Calculated properties

Q: What does DFT (r2SCAN) give for RuRhGa2 in Fm-3m?
A: The energy above hull is 0.0 meV/atom, the cohesive energy is 4.93 eV/atom, the states at Fermi level is 0.25 per eV per atom, the unenhanced Sommerfeld coefficient is 2.40 mJ/(mol K²) and the density is 10.61 g/cm³.

Task: estimate the PBEsol+DMFT result for RuCo₅Al₄ in No. 123 (at 5 GPa).
Answer: electronic heat capacity coefficient γ 36.35 mJ/(mol K²)

Q: What does PBEsol+DMFT give for W₂Ti in No. 63?
A: The electronic heat capacity coefficient γ is 6.123 mJ/(mol K²).

Q: What does PBEsol+DMFT give for NbTiGe in I4/mmm?
A: The electronic heat capacity coefficient γ is 5.277 mJ/(mol K²).

Task: estimate the DFT (r2SCAN) result for LiBi2PtO6 in P21/c.
Answer: energy above hull 24 meV/atom, cohesive energy 4.09 eV/atom, states at Fermi level 0.42 per eV per atom, unenhanced Sommerfeld coefficient 9.9 mJ/(mol K²), density 9.56 g/cm³ and formation energy with spin-orbit coupling -1.121 eV/atom

Task: estimate the r2SCAN+rVV10 result for PdPtBr₅ in No. 12.
Answer: energy above hull 73 meV/atom, cohesive energy 2.85 eV/atom, states at Fermi level 0.17 per eV per atom, unenhanced Sommerfeld coefficient 2.80 mJ/(mol K²), density 5.41 g/cm³ and formation energy with spin-orbit coupling -0.275 eV/atom

Q: What does harmonic phonons (r2SCAN+U, with PBEsol+U's Born charges) give for Th2S3-type Ti2O3 in Pnma?
A: The ratio of the lowest phonon gap's upper edge to its lower (1 if there is no gap) by r2SCAN+U is 1, the zero-point energy by r2SCAN+U is 73.7 meV per atom, the vibrational entropy at 298 K by r2SCAN+U is 72.0 J/(mol K), the harmonic heat capacity at 298 K by r2SCAN+U is 91.5 J/(mol K) and the harmonic heat capacity per volume at 298 K by r2SCAN+U is 3.29 MJ/(m³·K).
As measured, Ti2O3 (R-3c) has a standard entropy of 78.76 J/(mol K) (298 K) and a heat capacity of 95.8 J/(mol K) (298.15 K).

Q: What does PBEsol+DMFT give for Ni₆Zn₂N in No. 123?
A: The electronic heat capacity coefficient γ is 23.427 mJ/(mol K²).

Task: estimate the DFT (r2SCAN) result for Ca₃Mn₂Cu₂Sb₄ in No. 164.
Answer: energy above hull 1 meV/atom, cohesive energy 3.51 eV/atom, states at Fermi level 0.03 per eV per atom, unenhanced Sommerfeld coefficient 0.7 mJ/(mol K²), density 5.17 g/cm³ and formation energy with spin-orbit coupling -0.721 eV/atom

Task: estimate the PBEsol+DMFT result for L12 TiCo₃ (-0.75% biaxial strain in the (001) plane).
Answer: electronic heat capacity coefficient γ 23.744 mJ/(mol K²)

Task: estimate the r2SCAN+rVV10 result for Te₀.₈₂Si₀.₁₈ glass (remark: a learned potential made the glass).
Answer: vibrational entropy at 300 K 5.56 k_B per atom and zero-point energy 24.0 meV/atom

Q: What does a learned potential, harmonic, on a structure that the potential relaxed and DFT didn't give for Sr₂Cu₂HfS₅ in No. 12?
A: The ratio of the lowest phonon gap's upper edge to its lower (1 if there is no gap) by a learned potential is 1, the zero-point energy by a learned potential is 33.7 meV per atom and the vibrational entropy at 298 K by a learned potential is 334 J/(mol K).